Simulation summary

At the r2SCAN+rVV10 level, a disordered solid solution of Ga0.867Ru0.133Sb [F-43m, #216] shows a cell volume per atom of 28.0 Å^3/atom.
At the HSE06 level, Pb2CdS2Se [Imm2, #44] (+2.25% [001]/[100] shear strain) shows a me* of 0.19 m₀.
At the N12 level, Cs2RbMg3H9 [R-3m, #166] shows a mean electronic dielectric constant ε∞ of 3.489, a static refractive index n(0) averaged over directions of 1.868 and a birefringence (ne − no) of 0.013.
According to r2SCAN, the (111) surface plane of silicon (Si) (terminated by Si over Si) has an outward relaxation of surface Si atoms relative to the slab center of -0.15 Å.